DFT results

We ran r²SCAN on GaNiV (F-43m) and found that its magnetic moment is 0.00 μB/formula unit. We ran r²SCAN on NbTcTi4 (C2/m) (remark: the magnetic order is undecided) and found that its net magnetic moment per formula unit is 0.76 μB. When CoZr2 (I4/mmm) is calculated with r²SCAN (remark: another spin order may be lower), the total magnetic moment per formula unit is 1.48 μB. When BiLaO6Ra2 (P-3m1) is calculated with r2SCANh, the net moment is 0.00 μB per formula unit. We ran r²SCAN on Ba2O6RhTa (P4/mmm) and found that its net moment per formula unit is 0.00 μB. We ran HSE06+D3 on Li2InAlTe4 (I-4) and found that its magnetic moment is 0.00 μB per formula unit. We ran r2SCAN+rVV10 on AgVP2Se6 (P1) and found that its total spin moment per formula unit is 2.0 μB. When Ag3SI (Pm-3m) is calculated with r2SCAN+rVV10, the total magnetic moment per formula unit is 0.00 μB.